Computed values

Crystal, Space group, System, Functional, Remark, Result
Na₃VTe₄, R3m, at 4.5 GPa, PBEsol+DMFT, -, electronic specific heat coefficient 0.680 mJ/(mol K²)
"melt-quenched amorphous B–Si–Y–O (22.1 at.% B, 9.2 at.% Si, 6.9 at.% Y and 61.8 at.% O)", -, -, r2SCAN+rVV10, a learned potential made the glass, vibrational entropy at 300 K 1.72 k_B per atom; zero-point energy 111 meV atom⁻¹